Task: estimate the r2SCAN result for Ca3Ag2Al4 in C2/m.
Answer: optical dielectric constant (real part, 633 nm) -14 and ε″(633 nm) 21

Task: estimate the r2SCAN result for a (131)-oriented TaMnAl surface in Cmcm.
Answer: surface energy γ 2.41 J m⁻²

Task: estimate the r2SCAN result for BaCaGa₂Si₂ in P6₃/mmc.
Answer: volume-normalized absorption cross section of a small nanosphere in water (400–700 nm) 13 μm²/μm³ and volume-normalized absorption cross section of a small nanosphere in water (700–1350 nm) 8.2 μm²/μm³

Task: estimate the HSE06 result for Ge3Si7 in R3m.
Answer: enthalpy of formation 0.01 eV per atom

Q: What does PBEsol give for Cs₂LiCu₅Se₆ in P4₂/nnm?
A: The calculated E_g is 0.00 eV.

Q: What does r2SCAN give for Sr3Au2O4 in P4/nmm?
A: The net magnetic moment μ is 0.00 μB/atom.

Q: What does GFN1-xTB (tight binding) give for bulk Janus 3R-MoSSe (+0.75% isotropic strain within the (0001) plane) (remark: doubtful: it relaxed to a cell whose proportions differ from the given one's by over 8%)?
A: The volume per atom is 19.0 Å^3/atom.

Task: estimate the r2SCAN+rVV10 result for C₁₀H₁₆MoN₆ in P1̄.
Answer: m*_h (6° off [111]) 7.5 m_e and m*_h (12° off [11̄1]) 18 m_e

Task: estimate the r2SCAN with HSE06 band edges result for Al vacancy in T2-MgAl2C2 in P-3m1.
Answer: number of unpaired electrons (q = -2) 1 and number of unpaired electrons (q = -3) 0.00

Task: estimate the r2SCAN result for CeSc₃Ru₃ in R3m.
Answer: average partial charge on cerium by Bader partitioning 0.87 e, average partial charge on scandium by Bader partitioning 1.46 e and average partial charge on ruthenium by Bader partitioning -1.75 e

Q: What does r2SCAN+rVV10 give for La3CSb in P63/mmc?
A: The electric field gradient V_zz at Sb is 4.01 ×10²¹ V/m², the antimony electric field gradient (EFG) asymmetry parameter is 0.00, the absolute value of the nuclear quadrupole coupling constant of antimony is 52.6 MHz and the highest Sb NQR frequency is 15.8 MHz.

Task: estimate the r2SCAN result for a (100)-oriented Ca₃GaO surface in Pm3̄m (outermost layer CaGa, subsurface Ca₂O).
Answer: work function 2.80 eV

Q: What does r2SCAN give for CuLi4 in I4/m?
A: The cell parameter a is 6.251 Å, the lattice constant c is 4.078 Å, the mass per unit volume is 1.903 g/cm^3, the mean NN distance is 2.734 Å and the Cu–neighbour distance averaged over the 12 closest atoms is 2.797 Å.

Q: What does r2SCAN shifted to the HSE06 gap give for NaLi₂BP₂O₈ in P1̄?
A: The refractive index extrapolated to infinite wavelength is 1.56, the electronic part of the relative permittivity (ε_el) is 2.42, the refractive index at 589 nm is 1.57, the Δn(λ → ∞) is 0.015, the refractive-index anisotropy at 589 nm is 0.015 and the Abbe number V_d is 92.

Q: What does MACE-MPA-0 (machine-learned potential) give for a neutral C interstitial defect (Cᵢ) in Zr₂AuAg in P4/mmm (pure-element reservoirs, 32-atom supercell)?
A: The formation energy E_f is -0.56 eV.

Q: What does r2SCAN give for Fe12GaSi3 in R-3m?
A: The Fe 3d projected DOS at the Fermi level (states/eV per Fe atom) is 0.79, the Ga 4s projected DOS at the Fermi level (states/eV per Ga atom) is 0.035, the Ga 4p projected DOS at the Fermi level (states/eV per Ga atom) is 0.23 and the Si 3p projected DOS at the Fermi level (states/eV per Si atom) is 0.22.

Q: What does r2SCAN+rVV10 give for ZrNb₂Te₆ in P3̄1m (in the ZrTi₂Te₆ lattice)?
A: The lowest q = 0 optical phonon frequency ν_opt (minus sign if imaginary) is 69.37 cm⁻¹.

Task: estimate the r2SCAN+U result for HfV₃O₉ in Cc.
Answer: effective density of states in the valence band at 300 K 3.5e+20 cm⁻³, energy offset ΔE to the next same-spin valence band 0.00 eV and splitting between the highest spin-up and highest spin-down valence states 2.40 eV

Q: What does PBEsol+DMFT give for 2H-CuAlO2 in P63/mmc (+1% biaxial strain in the (10-10) plane)?
A: The calculated E_g is 3.92 eV.

Task: estimate the r2SCAN+rVV10 shifted to the HSE06 gap result for MnP₂S₆ in C2.
Answer: refractive index extrapolated to infinite wavelength 3.14, electronic part of the relative permittivity (ε_el) 9.88, refractive index at 589 nm 3.06, Δn(λ → ∞) 0.542, refractive-index anisotropy at 589 nm 0.490 and absorption threshold for vertical transitions at α = 1 μm⁻¹ 1.31 eV

Q: What does r2SCAN give for Ir₃Ge₂P₂ in P2₁/c?
A: The DOS at E_F with SOC is 0.36 per eV per atom.

Task: estimate the r2SCAN result for Sc₅Sb₃ in Pnma.
Answer: elastic constant C44 45.3 GPa, elastic constant C55 42.7 GPa and elastic constant C66 46.8 GPa

Q: What does HSE06 give for interstitial H in AgMg2InTe4 in I-42m?
A: The (+1/−1) level relative to the valence band maximum is 1.29 eV and the (+1/−1) level's depth below the conduction band minimum is 0.77 eV.

Q: What does HISS+SOC give for the (10-10) surface of Y2Pt4InGa in P-3m1 (11.5 Å film)?
A: The work function is 3.75 eV.

Q: What does r2SCAN+rVV10 and HSE06 give for C₁₈H₂₀CuN₄O₆ in P1̄?
A: The static ε_r is 3.7.

Task: estimate the r2SCAN+D4 result for C₇H₅NO₅ in P1̄.
Answer: m_e* 3.52 m_e

Task: estimate the r2SCAN+U result for In₂AlCrO₆ in R3 (600 K).
Answer: phonon thermal conductivity along the a axis 5.8 W/m·K, lattice thermal conductivity along the b axis 5.8 W/m·K and lattice thermal conductivity κ_l in the c direction 5.5 W/m·K

Task: estimate the r2SCAN+U result for Rb2BaPu3O12 in P-1.
Answer: 5f-projected electron count per Pu site in the occupied bands 4.8, mean energy of the filled plutonium 5f states measured from the valence band edge -2.06 eV, 2p-projected electron count per O site in the occupied bands 4.5 and mean energy of the filled oxygen 2p states measured from the valence band edge -2.42 eV

Q: What does r2SCAN give for YNbCo₂Sb₂ in Pmn2₁?
A: The electric field gradient V_zz at Y is -2.19 ×10²¹ V/m², the yttrium electric field gradient (EFG) asymmetry parameter is 0.04, the electric field gradient V_zz at Nb is 1.46 ×10²¹ V/m², the niobium electric field gradient (EFG) asymmetry parameter is 0.30, the absolute value of the nuclear quadrupole coupling constant of niobium is 11.3 MHz and the highest Nb NQR frequency is 1.87 MHz.

Task: estimate the r2SCAN result for SrAg(SO₄)₂ in P1̄.
Answer: m_e* 18.00 m_e

Task: estimate the r2SCAN+U+rVV10 result for Tl₃Mg₂MnCl₉ in P3̄m1.
Answer: electron effective mass m_n* (density of states) 0.89 m_e, conduction band effective density of states N_c at 300 K 2.1e+19 cm⁻³, separation between the lowest conduction band and the next one of the same spin 0.31 eV, effective mass of a hole (m*_h) 2.3 m_e, hole DOS mass m_dh 3.8 m_e and effective density of states in the valence band at 300 K 1.9e+20 cm⁻³

Task: estimate the r2SCAN+rVV10 result for Sb₈Te₉ in R3̄m.
Answer: ε_2 at 3 eV excluding the intraband (Drude) term 14 and ε_2 at 5 eV excluding the intraband (Drude) term 2.7